Simulation summary

r2SCAN+rVV10 run on Br6LuNaRb2 (space group P21/c) finished: unit cell volume (Z = 2) = 659.0 Å³
SevenNet-l3i5 (machine-learned potential) run on NbSi6VW (space group P2) finished: unit cell volume = 124.0 Å³, number of formula units Z = 1
PET-OMAD-S (machine-learned potential) run on HfN6Ta2Zr3 (space group C2) finished: unit cell volume = 269.7 Å³, number of formula units Z = 2
DFT-r2SCAN run on Pd3Se4Sr (space group Pm-3n) finished: unit cell volume = 353.4 Å³, number of atoms in the cell = 16
PBE+D3(BJ) run on GaNaSeTe (space group R3m) (remark: doubtful) finished: unit cell volume (hexagonal axes, 12 atoms) = 361.5 Å³, volume per atom = 30.12 Å³
DFT-r2SCAN run on In6Sb3SeTe2 (space group C2/m) finished: unit cell volume (Z = 2) = 676.3 Å³
DFT-PBEsol run on Ag3F7Ti (space group R3m) finished: unit cell volume (hexagonal axes) = 430.0 Å³, number of formula units Z = 3
DFT-r2SCAN run on Mg3CdZn2O6 (space group P3m1) finished: unit cell volume (12 atoms) = 150.4 Å³, volume per atom = 12.53 Å³
r2SCAN+rVV10 run on BeCu2GeSe4 (space group I-42m) finished: unit cell volume (Z = 2) = 320.7 Å³
vdW-DF run on Ir2Nb (space group I4/mmm) finished: unit cell volume = 99.42 Å³, number of atoms in the cell = 6
DFT-r2SCAN run on AgAlAuPd (space group P4mm) finished: unit cell volume = 63.52 Å³, number of atoms in the cell = 4, volume per atom = 15.88 Å³
optB86b-vdW run on AgLi2PS4 (space group I-42m) finished: unit cell volume (16 atoms) = 316.2 Å³